Compound	Space group	Method	Mass-specific isochoric heat capacity at 298 K [kJ/(kg K)]
CsTmZnSe3	Cmcm	r²SCAN+rVV10	0.239